First-principles data

CaWO4 [I41/a], Ru substituting for Ca, 25% Ru
functional: M05-2X
calculated max. energy gap near E$_F$: 6.308 eV
calculated energy gap between occupied and unoccupied states: 6.308 eV
net spin magnetization integrated over the cell: 4 Bohr magnetons
maximum local spin moment: 3.522 Bohr magnetons

Ba2 Ca1 Ge4 Zn3 [#115]
functional: DFT-r2SCAN
average atomic basin volume of barium from Bader analysis: 26.9 Å³
average atomic basin volume of calcium from Bader analysis: 14.1 Å³
average atomic basin volume of zinc from Bader analysis: 19.0 Å³
average atomic basin volume of germanium from Bader analysis: 28.3 Å³

Ag1 Co1 F5 [#15]
functional: r2SCAN+U
energy above the convex hull: 5 meV per atom
D$_{calc}$: 4.54 g/cm^3

Pd1 Se3 Si1 [#12], (001)-oriented surface, outermost layer Se, subsurface Si
functional: r2SCAN+rVV10
direction-averaged surface stress (tensile positive): 0.1 N/m

Ba2 F1 O3 Sc1 [#107]
functional: DFT-r2SCAN
specific heat c$_v$ at 298 K: 0.390 kJ/(kg K)

La1 Te6 Y1 [#38]
functional: r2SCAN+rVV10
electric field gradient V$_{zz}$ at La: 1.65 ×10²¹ V/m²
quadrupole asymmetry parameter for lanthanum: 0.05
magnitude of e²qQ/h at the La site: 8.22 MHz
highest ν$_{NQR}$(La): 1.76 MHz
electric field gradient V$_{zz}$ at Y: -0.24 ×10²¹ V/m²
quadrupole asymmetry parameter for yttrium: 0.59

Cu1 Ga2 Hf1 Pd1 [#119]
functional: PET-OMat-S (machine-learned potential)
heat of formation: -0.35 eV atom⁻¹

N6 Nb1 Zr5 [#12]
functional: DFT-r2SCAN
luminous transmittance T$_{lum}$ for a 10 nm thin film: 51 %
width of the hyperbolic region: 0.00 eV
average imaginary part of the interband relative permittivity (800–2500 nm): 64

Pnma GeSe(100) on P212121 BaGeO3(001)
functional: r2SCAN+rVV10
interfacial work of separation: 0.55 J/m2
smallest cross-interface atomic separation: 2.00 Å
dipole potential step across the interface: 1.64 eV

Ca3AgIn3Sn2 [P-62m]
functional: DFT-r2SCAN
volume: 26.2 Å3/atom

Fe2 Ga1 In1 Mn4 [#47]
functional: r2SCAN-L
net magnetization: 1.72 μ_B/atom

B2 Ir3 Sm1 [#191]
functional: DFT-r2SCAN
bulk modulus K: 258 GPa

In1 Zn2 [#194]
functional: DFT-r2SCAN
DOS at E$_F$: 0.32 per eV per atom

LaCr2C2 [I4/mmm]
functional: DFT-r2SCAN
imaginary dielectric function ε$_2$ (interband only) at 3 eV: 9.9
imaginary dielectric function ε$_2$ (interband only) at 5 eV: 9.9

Ge3 I5 La6 [#12]
functional: r2SCAN+rVV10
N(E$_F$) with SOC: 0.23 per eV per atom

Ge4 Zr5 [#92], (210)-oriented surface
functional: DFT-r2SCAN
surface energy σ: 1.77 J/m2

Ba2 Bi3 [#71], -2% biaxial strain in the (001) plane
functional: DFT-PBEsol
frequency of the lowest Γ-point optical mode (negative values denote imaginary frequencies): 34.25 cm^-1

Al3 Fe1 Sc4 [#123], +0.8% biaxial strain in the (001) plane
functional: PET-OMat-S (machine-learned potential)
volume: 18.4 Å3/atom

La3BiO7 [Cmcm]
functional: DFT-r2SCAN
r2SCAN electronic dielectric constant: 4.59

δ-Y2S3 [P21/m]
functional: HSEsol
calculated minimum vertical gap between the valence and conduction bands: 2.22 eV
observed: band gap 2.58 eV (monoclinic)

Ta4Nb2C3 [P3m1], neutral Ta-on-Nb antisite (site 1 of 2), 36-atom cell, from the pure elements
functional: DFT-HSE06
remark: doubtful: it includes the strain energy of another functional's geometry
ΔE$_f$: -0.16 eV

I1 K1 N1 [#14]
functional: r2SCAN+rVV10
calculated band gap: 3.73 eV

LaRhPdSi2 [I-4m2], (100) surface, 6.2 Å film
functional: DFT-HSE06
remark: doubtful: it includes the strain energy of another functional's geometry
surface energy σ: 1.44 J/m2

Bi4 O11 V2 [#2], Eu atom occupying a Bi lattice site ($\mathrm{Eu_{Bi}}$), site 2i at 0.25 0.47 0.66, in the growth that favours it most
functional: r2SCAN with HSE06 band edges
energy of formation for net charge 0 with the electron chemical potential at the VBM: 0.21 eV
energy of formation for net charge -1 with the electron chemical potential at the VBM: 2.43 eV

Zn3(AsO4)2 [P21/c], at 300 K
functional: DFT-r2SCAN
κ$_L$ along a in a single 100 nm grain: 1.4 W/mK
lattice thermal conductivity κ$_L$ of an individual 100 nm crystallite along the b axis: 0.95 W/mK
intragrain lattice thermal conductivity along c for a grain size of 100 nm: 1.1 W/mK

Cu6 In1 O8 [#225]
functional: DFT-r2SCAN
lightness in the CIE L*a*b* color space: 53
a* value: -5
b* value: -9
chroma C*: 10

rutile (TiO$_2$), Mg-Ga pair ($\mathrm{Mg_{Ti}}$–$\mathrm{Ga_{Ti}}$)
functional: DFT-HSE06
remark: sensitive to the host's soft mode; Ga_Ti–Mg_Ti(0) may not be converged
E$_b$ (positive if bound) for neutral defects: 0.13 eV

WN(10-10)/4H SiC(10-10) stack
functional: r2SCAN+rVV10
smallest cross-interface atomic separation: 1.77 Å
dipole potential step across the interface: 0.11 eV

CaNi(CO3)2 [R-3], (01-12) surface, ending in C over O, from the bulk band edges
functional: r2SCAN+U
conduction band minimum below the vacuum level: 3.47 eV

Bi3SbO7 [C2221]
functional: r2SCAN shifted to the HSE06 gap + spin-orbit coupling
photon energy hν at the 1 per micron onset of direct absorption: 3.01 eV
calculated onset energy in excess of the band gap E$_g$: 0.24 eV
photon energy hν at the 10 per micron onset of direct absorption: 3.53 eV
direct absorption coefficient at 589 nm: 0.00 per μm
ideal solar conversion efficiency of a 0.5 micron thick PV cell without phonon-assisted absorption: 4.4 %

In1 La2 O6 Sc1 [#14]
functional: DFT-r2SCAN
energy above the convex hull: 0.0 meV per atom
cohesive energy per atom: 6.45 eV atom⁻¹
D$_{calc}$: 6.47 g/cm^3

CuCd2GaS4 [Cm]
functional: DFT-r2SCAN
magnitude of e²qQ/h at the Ga site: 19.6 MHz
highest ν$_{NQR}$(Ga): 10.1 MHz